| compound | symmetry | system | theory | remark | result |
|---|---|---|---|---|---|
| Hf2InN | P63/mmc | - | r2SCAN | - | density of states at the Fermi level 0.36 per eV per atom |
| Fe2Co3 | R-3m | (0001) surface, 12.1 Å film | HSE06 | doubtful: it includes the strain energy of another functional's geometry | surface energy γ 2.55 J/m² |
| CrPb<sub>2</sub>Cl<sub>6</sub> | P2<sub>1</sub>/c, monoclinic | - | r2SCAN+U+rVV10 | - | number of electrons in occupied 6s states per Pb atom 2.0; barycentre of the filled part of the Pb 6s band referenced to the valence band edge E<sub>v</sub> -7.35 eV; number of electrons in occupied 6p states per Pb atom 1.2; number of electrons in occupied 3d states per Cr atom 4.6; barycentre of the filled part of the Cr 3d band referenced to the valence band edge E<sub>v</sub> -1.67 eV; number of electrons in occupied 3p states per Cl atom 5.5 |
| BiSnIn | I4<sub>1</sub>md, tetragonal | - | r2SCAN+rVV10 | - | incompressibility 39 GPa |
| C12H28Cl2CuN4O10 | P-1 | - | HSE06 | - | largest unsigned sphere-projected magnetic moment among copper sites 0.66 μB |
| CdSrP<sub>2</sub>O<sub>7</sub> | P2<sub>1</sub>/c, monoclinic | - | r2SCAN | - | formation energy relative to the convex hull 0.0 meV/atom; cohesive energy per atom 5.27 eV per atom; crystal density 4.12 g/cm³ |
| pyrite-type PbO<sub>2</sub> | - | valence-band holes | r2SCAN + spin-orbit coupling | The undoped crystal's own electrons and holes change the coefficient by 10 μV/K or more up to 10²¹ per cm³ at 300 K, up to 10²¹ at 600 K and up to 10²¹ at 900 K, and the second set's often at heavier doping and lower temperature too. Those values, of which some even have their sign reversed, hang on the overlap, and on giving electrons and holes the same relaxation time. r2SCAN can close a real gap. HSE06 gives these bands no gap | maximum power factor divided by relaxation time at 300 K 41 ×10¹⁰ W/(m K² s); maximum power factor divided by relaxation time at 600 K 33 ×10¹⁰ W/(m K² s); maximum power factor divided by relaxation time at 900 K 13 ×10¹⁰ W/(m K² s) |
| Cu (001)/NbC (001) interface | - | - | r2SCAN+rVV10 | - | interfacial work of separation 2.36 J/m²; work of adhesion W<sub>ad</sub> (at most 2γ_metal) 2.36 J/m²; Young–Dupré contact angle 80.3 deg; interfacial separation 2.10 angstrom |
| V<sub>2</sub>Rh<sub>3</sub>O<sub>10</sub> | P4<sub>2</sub>/mnm, tetragonal | - | r2SCAN+rVV10 | the magnetic order is undecided | maximum on-site magnetic moment 0.27 μB; μ<sub>0M</sub> 0.08 T; magnitude of the spin polarization at the Fermi level 36 %; energy of the lowest non-ferromagnetic order relative to the ferromagnetic state -3 meV per magnetic atom |
| Ba3Hf2BiO9 | P-3 | Y substituting for Ba (site 2 of 2), 1 in 9 | MACE-MPA-0 (machine-learned potential) | - | energy of substitution -1.37 eV |
| Cs6ZnCoO5 | Cm | - | r2SCAN+U+rVV10 | - | enthalpy of formation -1.39 eV per atom |
| Co2NiAl | Fm-3m | -1.6% uniaxial strain along [111] | PBEsol | - | net spin moment 0.58 μB per atom |